Simulation summary

Sr2LaIr6Si6 (space group Fmmm); BLYP (remark: doubtful: it includes the strain energy of another functional's geometry); E_mix (ref. SrIr₂Si₂ and LaIr₂Si₂, both I4/mmm): 0.736 meV/atom